First-principles data

Calculations on substitutional tin on the indium site (Sn_In) in tetragonal Ag1 Ge1 In1 Te4 (#82) with r2SCAN+rVV10 with HSE06 band edges yield a number of unpaired electrons (q = +1) of 0.00, a number of unpaired electrons (q = 0) of 1 and a number of unpaired electrons (q = -1) of 0.00.